First-principles data

When LaInCu2O4 (P2/m) is calculated with r2SCAN (remark: doubtful: the cell and its end members may not have kept one structure), the excess enthalpy over a mechanical mixture of R$\bar{3}$m LaCuO$_{2}$ and R$\bar{3}$m InCuO$_{2}$ is 68.85 meV atom⁻¹.